According to r²SCAN, Y$_2$ScSbO$_7$ (#74) (temperature: 300 K) has a κ$_{lat}$ (a axis) of 2.6 W/(m K), a κ$_{ph}$ ∥ b of 2.8 W/(m K) and a lattice thermal conductivity along the c axis of 2.3 W/(m K).
At the r²SCAN level, tantalum mononitride (#109) (temperature: 600 K) shows a κ$_L$ of 180 W/(m K), an isotopically pure κ$_{ph}$ of 180 W/(m K), a lattice thermal conductivity including grain-boundary scattering (100 nm grains) of 57 W/(m K), a lattice thermal diffusivity (D$_{lat}$) of 52 mm²/s, a ρc_v of 3.54 MJ/(m³ K) and a specific-heat-weighted anharmonic phonon linewidth in percent of frequency of 0.17.
According to r2SCAN+rVV10, La$_3$AgGeTe$_7$ (#173) (temperature: 300 K) has a κ$_L$ of 1.1 W/(m K), an isotopically pure κ$_{ph}$ of 1.1 W/(m K), a lattice thermal conductivity including grain-boundary scattering (100 nm grains) of 0.78 W/(m K), a lattice thermal diffusivity (D$_{lat}$) of 0.86 mm²/s, a ρc_v of 1.27 MJ/(m³ K) and a specific-heat-weighted anharmonic phonon linewidth in percent of frequency of 2.6.
At the r2SCAN+U level, LaCrIrO6 (P-31c) (at 300 K) shows a κ$_L$ of 4.5 W/(m K), an isotopically pure κ$_{ph}$ of 4.5 W/(m K), a lattice thermal conductivity including grain-boundary scattering (100 nm grains) of 3.5 W/(m K), a lattice thermal diffusivity (D$_{lat}$) of 1.9 mm²/s, a ρc_v of 2.42 MJ/(m³ K) and a specific-heat-weighted anharmonic phonon linewidth in percent of frequency of 1.4.
According to r²SCAN, lutetium orthoarsenate (#141) (temperature: 600 K) has a κ$_L$ of 5.2 W/(m K), an isotopically pure κ$_{ph}$ of 5.2 W/(m K), a lattice thermal conductivity including grain-boundary scattering (100 nm grains) of 3.9 W/(m K), a lattice thermal diffusivity (D$_{lat}$) of 1.7 mm²/s, a ρc_v of 2.98 MJ/(m³ K) and a specific-heat-weighted anharmonic phonon linewidth in percent of frequency of 3.0.
According to r2SCAN+rVV10, K$_3$AuSe$_2$ (#167) (temperature: 300 K) has a κ$_{lat}$ (a axis) of 1.2 W/(m K), a κ$_{ph}$ ∥ b of 1.2 W/(m K) and a lattice thermal conductivity along the c axis of 1.5 W/(m K).
According to r²SCAN, ordered BeTe$_{0.6}$Se$_{0.4}$ (#119) (temperature: 300 K) has a κ$_{lat}$ (a axis) of 42 W/(m K), a κ$_{ph}$ ∥ b of 42 W/(m K) and a lattice thermal conductivity along the c axis of 22 W/(m K).
At the r²SCAN level, quaternary Heusler TiFeCoAl (temperature: 300 K) shows a κ$_L$ of 72 W/(m K), an isotopically pure κ$_{ph}$ of 83 W/(m K), a lattice thermal conductivity including grain-boundary scattering (100 nm grains) of 40 W/(m K), a lattice thermal diffusivity (D$_{lat}$) of 24 mm²/s, a ρc_v of 2.98 MJ/(m³ K) and a specific-heat-weighted anharmonic phonon linewidth in percent of frequency of 0.16.
At the r²SCAN level, La$_3$FeGaS$_7$ (#173) (temperature: 300 K) shows a κ$_{lat}$ (a axis) of 0.70 W/(m K), a κ$_{ph}$ ∥ b of 0.70 W/(m K) and a lattice thermal conductivity along the c axis of 1.3 W/(m K).
At the r2SCAN+rVV10 level, AgIn$_5$Se$_4$S$_4$ (#111) (temperature: 600 K) shows a κ$_L$ of 0.82 W/(m K), an isotopically pure κ$_{ph}$ of 0.82 W/(m K), a lattice thermal conductivity including grain-boundary scattering (100 nm grains) of 0.69 W/(m K), a lattice thermal diffusivity (D$_{lat}$) of 0.54 mm²/s, a ρc_v of 1.52 MJ/(m³ K) and a specific-heat-weighted anharmonic phonon linewidth in percent of frequency of 5.5.
According to r²SCAN, ZnSn$_2$F$_6$ (#14) (temperature: 300 K) has a κ$_L$ of 0.87 W/(m K), an isotopically pure κ$_{ph}$ of 0.87 W/(m K), a lattice thermal conductivity including grain-boundary scattering (100 nm grains) of 0.79 W/(m K), a lattice thermal diffusivity (D$_{lat}$) of 0.43 mm²/s, a ρc_v of 2.02 MJ/(m³ K) and a specific-heat-weighted anharmonic phonon linewidth in percent of frequency of 6.4.
At the r²SCAN level, BaAu$_2$P$_4$ (#70) (temperature: 600 K) shows a κ$_L$ of 1.5 W/(m K), an isotopically pure κ$_{ph}$ of 1.5 W/(m K), a lattice thermal conductivity including grain-boundary scattering (100 nm grains) of 1.4 W/(m K), a lattice thermal diffusivity (D$_{lat}$) of 0.87 mm²/s, a ρc_v of 1.73 MJ/(m³ K) and a specific-heat-weighted anharmonic phonon linewidth in percent of frequency of 3.0.
According to r²SCAN, ZnScCrS$_4$ (#74) (temperature: 600 K) has a κ$_L$ of 5.4 W/(m K), an isotopically pure κ$_{ph}$ of 5.4 W/(m K), a lattice thermal conductivity including grain-boundary scattering (100 nm grains) of 3.0 W/(m K), a lattice thermal diffusivity (D$_{lat}$) of 2.6 mm²/s, a ρc_v of 2.09 MJ/(m³ K) and a specific-heat-weighted anharmonic phonon linewidth in percent of frequency of 2.7.
According to r2SCAN+U, CaTi2O4 (Cmcm) (at 300 K) has a κ$_L$ of 12 W/(m K), an isotopically pure κ$_{ph}$ of 12 W/(m K), a lattice thermal conductivity including grain-boundary scattering (100 nm grains) of 8.3 W/(m K), a lattice thermal diffusivity (D$_{lat}$) of 4.2 mm²/s, a ρc_v of 2.91 MJ/(m³ K) and a specific-heat-weighted anharmonic phonon linewidth in percent of frequency of 1.3.
At the r²SCAN level, CuBSeS (#24) (temperature: 600 K) shows a κ$_L$ of 3.2 W/(m K), an isotopically pure κ$_{ph}$ of 3.3 W/(m K), a lattice thermal conductivity including grain-boundary scattering (100 nm grains) of 2.0 W/(m K), a lattice thermal diffusivity (D$_{lat}$) of 1.3 mm²/s, a ρc_v of 2.54 MJ/(m³ K) and a specific-heat-weighted anharmonic phonon linewidth in percent of frequency of 4.1.
At the r²SCAN level, sternbergite (AgFe$_2$S$_3$) (#64) (temperature: 300 K) shows a κ$_L$ of 1.3 W/(m K), an isotopically pure κ$_{ph}$ of 1.3 W/(m K), a lattice thermal conductivity including grain-boundary scattering (100 nm grains) of 0.87 W/(m K), a lattice thermal diffusivity (D$_{lat}$) of 0.70 mm²/s, a ρc_v of 1.82 MJ/(m³ K) and a specific-heat-weighted anharmonic phonon linewidth in percent of frequency of 4.0.
According to r2SCAN+rVV10, ordered Cd$_{0.2}$Zn$_{0.8}$Te$_{0.8}$S$_{0.2}$ (#44) (temperature: 300 K) has a κ$_L$ of 8.5 W/(m K), an isotopically pure κ$_{ph}$ of 8.8 W/(m K), a lattice thermal conductivity including grain-boundary scattering (100 nm grains) of 3.7 W/(m K), a lattice thermal diffusivity (D$_{lat}$) of 5.9 mm²/s, a ρc_v of 1.45 MJ/(m³ K) and a specific-heat-weighted anharmonic phonon linewidth in percent of frequency of 1.1.
According to r²SCAN, sodium niobium oxide (#33) (temperature: 300 K) has a κ$_L$ of 2.7 W/(m K), an isotopically pure κ$_{ph}$ of 2.7 W/(m K), a lattice thermal conductivity including grain-boundary scattering (100 nm grains) of 2.6 W/(m K), a lattice thermal diffusivity (D$_{lat}$) of 0.99 mm²/s, a ρc_v of 2.78 MJ/(m³ K) and a specific-heat-weighted anharmonic phonon linewidth in percent of frequency of 4.4.
According to r²SCAN, L12 Cu$_3$Al (temperature: 600 K) (remark: metallic, and in good metals electrons carry most of the heat; by r2SCAN, their part is 180 W/(m K) at 300 K; the lattice part leaves out scattering by electrons, so may be too high) has a κ$_L$ of 3.8 W/(m K), an isotopically pure κ$_{ph}$ of 3.8 W/(m K), a lattice thermal conductivity including grain-boundary scattering (100 nm grains) of 3.4 W/(m K), a lattice thermal diffusivity (D$_{lat}$) of 1.1 mm²/s, a ρc_v of 3.37 MJ/(m³ K) and a specific-heat-weighted anharmonic phonon linewidth in percent of frequency of 5.4.
According to r2SCAN+rVV10, γ-PdCl2 (P21/c) (at 300 K) has a κ$_{lat}$ (a axis) of 2.1 W/(m K), a κ$_{ph}$ ∥ b of 3.9 W/(m K) and a lattice thermal conductivity along the c axis of 9.6 W/(m K).
At the r2SCAN+U level, ZnFeCrO$_4$ (#74) (temperature: 300 K) shows a κ$_{lat}$ (a axis) of 26 W/(m K), a κ$_{ph}$ ∥ b of 28 W/(m K) and a lattice thermal conductivity along the c axis of 26 W/(m K).
According to r²SCAN, ordered CuIn$_{0.5}$Al$_{0.5}$Se$_2$ (#82) (temperature: 300 K) has a κ$_{lat}$ (a axis) of 5.0 W/(m K), a κ$_{ph}$ ∥ b of 5.0 W/(m K) and a lattice thermal conductivity along the c axis of 5.2 W/(m K).
At the r²SCAN level, SrMg$_2$Al$_2$N$_4$ (#8) (temperature: 300 K) shows a κ$_L$ of 13 W/(m K), an isotopically pure κ$_{ph}$ of 13 W/(m K), a lattice thermal conductivity including grain-boundary scattering (100 nm grains) of 8.1 W/(m K), a lattice thermal diffusivity (D$_{lat}$) of 5.5 mm²/s, a ρc_v of 2.39 MJ/(m³ K) and a specific-heat-weighted anharmonic phonon linewidth in percent of frequency of 0.90.
At the r²SCAN level, ordered Hf$_{0.5}$Zr$_{0.5}$O$_2$ (#14) (temperature: 600 K) shows a κ$_{lat}$ (a axis) of 6.6 W/(m K), a κ$_{ph}$ ∥ b of 6.0 W/(m K) and a lattice thermal conductivity along the c axis of 7.2 W/(m K).